Computed values

Task: estimate the r²SCAN with HSE06 band edges result for the Ho/SiGe(110) contact (remark: 4f levels left out).
Answer: n-type Schottky barrier 0.56 eV and p-type Schottky barrier 0.48 eV

Q: What does r²SCAN shifted to the HSE06 gap give for Li8CoN3 in C2/m?
A: The n (λ = 589 nm, E at 16° to c) is 2.68, the refractive index n at 24° from [100] (λ = 589 nm) is 2.77 and the n(589 nm) at 27° from the b axis is 3.00.